DFT results

r2SCAN+rVV10 run on SnSi in F-43m, #216 finished: unit cell volume = 215.7 Å³, number of formula units Z = 4
r2SCAN run on RuNiCuAl2 in I4mm, #107 finished: unit cell volume (Z = 2) = 124.0 Å³, volume per atom = 12.40 Å³
r2SCAN+D3(BJ) run on GaAlNP in Pmn21, #31 finished: unit cell volume (Z = 2) = 120.5 Å³, volume per atom = 15.06 Å³
HSE06 run on Ni9Ga3B2C in P-3m1, #164 finished: unit cell volume (Z = 1) = 159.9 Å³
vdW-DF2 run on ZrNi2In5 in I4/mmm finished: unit cell volume (16 atoms) = 340.3 Å³, volume per atom = 21.27 Å³
TM run on Au5Zn in P-62m, #189 finished: unit cell volume (Z = 1) = 99.48 Å³
r2SCAN run on PON in Cc, #9 finished: unit cell volume = 150.6 Å³, number of atoms in the cell = 12
GFN1-xTB (tight binding) run on alpha-Ti in P63/mmc finished: unit cell volume (2 atoms) = 36.46 Å³, volume per atom = 18.23 Å³